Within HSE06 fit to orders, SrLa₂Re₄O₁₂ in #6 (transition: Néel) is found to have a MFA antiferromagnetic ordering temperature T_N by total-energy mapping with the HSE06 hybrid functional of 1702 K, a HSE06 Weiss constant from a fit to ordered spin states of -1960 K, a HSE06 spin-wave bandwidth from exchange constants fitted to magnetic orderings of 305 meV and a spin-wave velocity vsw from exchange constants fitted to magnetic orders in HSE06 of 99.0 km/s.